PBE run on Sc2O2Te (space group I4/mmm) finished: unit-cell volume = 164.2 Å³, number of atoms in the cell = 10
PBEsol run on rhombohedral CuInSn (space group R-3m, No. 166) finished: unit cell volume (hexagonal axes, Z = 6) = 378.3 Å³
MACE-MPA-0 (machine-learned potential) run on rhombohedral Pt2Co4Pd (space group R3m, No. 160) finished: unit cell volume (hexagonal axes, Z = 3) = 280.0 Å³, volume per atom = 13.33 Å³
r2SCAN run on orthorhombic SrNbWO6 (space group Pmn2_1, No. 31) finished: unit cell volume = 472.0 Å³, number of formula units Z = 4
r²SCAN+U run on orthorhombic Mg2FeScMo2O8 (space group Pmma, No. 51) finished: conventional cell volume = 324.8 Å³, number of atoms in the cell = 28
r2SCAN run on tetragonal TaNbN (space group P4/nmm, No. 129) finished: unit cell volume = 78.70 Å³, number of atoms in the cell = 6, volume per atom = 13.12 Å³
AM05 run on CsCl-type YZn finished: volume of the unit cell (2 atoms) = 43.78 Å³
HSE06 run on monoclinic Ba2Y2LiCuSe6 (space group Pm, No. 6) finished: unit cell volume = 328.1 Å³, number of atoms in the cell = 12
HSE06 run on monoclinic Ba8PdPtP2 (space group C2/m, No. 12) finished: conventional cell volume (Z = 2) = 1181 Å³
PBEsol run on ZnGa2Te4 (space group I-42m) finished: cell volume V (14 atoms) = 412.7 Å³
PBEsol run on hexagonal Ru2P (diruthenium phosphide) (space group P-62m, No. 189) finished: conventional cell volume (9 atoms) = 116.7 Å³
r2SCAN run on rhombohedral MgIn2SiO6 (space group R-3, No. 148) finished: conventional cell volume (hexagonal axes) = 306.3 Å³, number of formula units Z = 3